Task: estimate the HSE06 + SOC result for CB electrons in Ba2 P2 Si1 (space group P2₁/c).
Answer: S at carrier concentration 1e+18 cm⁻³ and T = 900 K -453 uV/K, S at carrier concentration 1e+19 cm⁻³ and T = 900 K -414 uV/K, S at carrier concentration 1e+20 cm⁻³ and T = 900 K -227 uV/K and S at carrier concentration 1e+21 cm⁻³ and T = 900 K -78 uV/K

Task: estimate the DFT (PBEsol) result for Mo2PtRh (space group P4/mmm).
Answer: second-order elastic constant C13 200.9 GPa, second-order elastic constant C33 506.8 GPa, second-order elastic constant C44 205.5 GPa, ħω_p (directional average) 6.601 eV, Drude plasma frequency for light polarized in the basal plane 7.065 eV and intraband plasma energy for polarisation parallel to the c axis 5.559 eV

Task: estimate the r2SCAN meta-GGA result for bismuth gallium hafnium oxide (BiGaHfO₅) (space group C2/c).
Answer: electron DOS effective mass 1.9 m_0, conduction band effective density of states Nc at 300 K 6.7e+19 cm^-3, energy difference between the first and second conduction bands 1.20 eV, hole effective mass 1.0 m_0, density-of-states mass md* for holes 1.2 m_0 and effective valence band density of states (300 K) 3.2e+19 cm^-3

Q: What does r2SCAN+rVV10 shifted to the HSE06 gap give for silver cadmium tin telluride (Ag₂CdSnTe₄) (space group I4̄2m)?
A: The calculated blueshift of the absorption onset from the bandgap is 0.04 eV, the lowest photon energy with direct absorption coefficient α_dir ≥ 10 μm⁻¹ is 1.53 eV, the absorption coefficient at 589 nm from direct transitions is 22 per μm and the ideal solar cell efficiency η (thickness L = 0.5 μm, direct absorption) is 18.0 %.

Q: What does r2SCAN meta-GGA give for L12 NiPt₃?
A: The shear modulus of elasticity is 95.4 GPa, the Young's modulus is 254 GPa, the lateral contraction ratio ν is 0.33, the crystallographic density Dx is 18.7 g/cc, the bulk modulus is 254 GPa and the universal anisotropy index (5G_V/GR + KV/KR − 6) is 0.27.

Q: What does r2SCAN+rVV10 give for Pm-3n Nb3Sn(110) on I-42d CuInTe2(110) (remark: this method failed a lab check: work of separation)?
A: The ideal work of separation (W_sep) is 2.60 J m-2.

Task: estimate the r2SCAN meta-GGA result for calcium rhodium silver boride (Ca₂Rh₅AgB₂) (space group P4/mbm).
Answer: PDOS(EF) of calcium 3d orbitals per eV per atom of Ca 0.10, PDOS(EF) of rhodium 4d orbitals per eV per atom of Rh 0.55, PDOS(EF) of silver 4d orbitals per eV per atom of Ag 0.13 and PDOS(EF) of boron 2p orbitals per eV per atom of B 0.18

Q: What does r2SCAN meta-GGA give for a (100)-oriented surface of strontium thulium oxide (SrTm₂O₄) (space group Pnma) (top layer a half layer of Sr, then O, from the bulk band edges) (remark: 4f levels left out)?
A: The surface ionisation energy is 3.64 eV.

Task: estimate the r2SCAN meta-GGA result for Y3Sb5O12 (space group I-43m).
Answer: E_form -2.41 eV per atom

Q: What does DFT (PBEsol) give for intermetallic Nb₂Al (space group Fmmm)?
A: The electron-phonon coupling constant λ is 0.633 and the electron mean free path at 300 K is 4.605 nm.

Q: What does Eliashberg theory (on r2SCAN's linear response, with PBEsol's spin-orbit correction) give for SrPdAu4 (space group P-6m2)?
A: The Sommerfeld constant from r2SCAN with any spin-orbit coupling correction included is 5.08 mJ/(mol K²), the anisotropic Migdal–Eliashberg critical temperature Tc (r²SCAN, SOC-corrected where applicable) is 0.0 K, the electron-phonon mass enhancement parameter λ at the r2SCAN level, after any spin-orbit coupling correction is 0.27, the Tc from the isotropic Eliashberg equations using r2SCAN with any SOC correction applied is 0.0 K, the twice the first moment of the Eliashberg function α²F(ω) is 24.1 meV² and the logarithmic average phonon frequency ω_log in r2SCAN, including any spin-orbit correction is 7.7 meV.

Task: estimate the DFT-LDA result for As1 Ga1 In5 P1 Sb4 (space group Cm).
Answer: calculated band gap 0.00 eV

Task: estimate the r2SCAN + SOC result for positive charge carriers (holes) in Ag2 B1 In1 S4 (space group I4̄).
Answer: S at carrier concentration 1e+18 cm⁻³ and T = 600 K 711 uV/K, S at carrier concentration 1e+19 cm⁻³ and T = 600 K 513 uV/K, S at carrier concentration 1e+20 cm⁻³ and T = 600 K 319 uV/K and S at carrier concentration 1e+21 cm⁻³ and T = 600 K 150 uV/K

Q: What does r2SCAN+rVV10 with HSE06 band edges give for a bromine substitutional on selenium in delta-GaSe (space group P6₃mc) (2a position with (x, y, z) = (0, 0, 0.36))?
A: The number of unpaired electrons per defect of charge +1 is 0.00, the number of unpaired electrons per defect of charge 0 is 1 and the number of unpaired electrons per defect of charge -1 is 0.00.

Task: estimate the HSE06 hybrid DFT result for rock-salt VO.
Answer: calculated minimum direct band gap 3.59 eV

Q: What does DFT (PBEsol) give for tin telluride (SnTe₂) (space group P3̄m1)?
A: The volume is 30.1 Å3/atom.